First-principles data

formula & symmetry & method & result \\
\hline
C$_4$Cl$_4$S$_3$ & P$\bar{1}$ & r2SCAN+D3(BJ) & unit cell volume 456.1 Å³; number of formula units Z 2 \\
thallium lanthanum bromide (Tl$_3$LaBr$_6$) & Pmc2$_1$ & DFT (PBE) & conventional cell volume (Z = 2) 724.4 Å³ \\
Ni-Al-In compound Ni$_4$Al$_3$In$_5$ & P$\bar{4}$3m & HSE06 hybrid DFT & unit cell volume 214.2 Å³; number of formula units Z 1 \\
gallium telluride (Ga$_3$Te$_4$) & P$\bar{4}$3m & r2SCAN+rVV10 & unit-cell volume (Z = 1) 217.2 Å³ \\
Ca5Ge3H & I4/mcm & DFT (PBE) & unit-cell volume (36 atoms) 872.6 Å³ \\
gallium aluminum oxide (GaAlO$_3$) & R$\bar{3}$ & PET-OMat-S (machine-learned potential) & unit cell volume (hexagonal axes) 282.3 Å³; number of atoms in the cell 30; volume per atom 9.411 Å³ \\
gold zirconium oxide (Au$_4$ZrO$_4$) & P1 & r2SCAN meta-GGA & unit cell volume (72 atoms) 1032 Å³ \\
B$_2$GaNiO$_6$ & P$\bar{1}$ & r2SCAN+U & unit-cell volume (10 atoms) 84.90 Å³; volume per atom 8.490 Å³ \\
beta-V2O5 & P21/m & r2SCAN+D4 & volume of the unit cell 158.1 Å³; number of atoms in the cell 14; volume per atom 11.29 Å³ \\
BiCs$_{2}$F$_{6}$K & I4/m & r2SCAN meta-GGA & volume of the conventional unit cell (20 atoms) 438.0 Å³ \\
hafnium zirconium titanium nitride (Hf$_2$Zr$_2$TiN$_5$) & R$\bar{3}$m & MACE-MPA-0 (machine-learned potential) & volume of the unit cell (hexagonal axes, 30 atoms) 345.5 Å³; volume per atom 11.52 Å³ \\
SiAs$_2$ (silicon diarsenide) & C2/m & r2SCAN+rVV10 & unit cell volume 284.5 Å³; number of formula units Z 4 \\